crystal, space group, theory, result
C6H7ClO3, "P1, #1", rVV10, cell volume 155.7 Å³; number of formula units Z 1
Ti3VS6, "R-3, #148", DFT-PBEsol, "cell volume (hexagonal axes, 30 atoms) 495.3 Å³; volume per atom 16.51 Å³"
SrGdMnRhO6, P21, r2SCAN+U, cell volume 230.2 Å³; number of formula units Z 2
CsKHgBr4, "P21/m, #11", r2SCAN+rVV10, cell volume (Z = 2) 517.0 Å³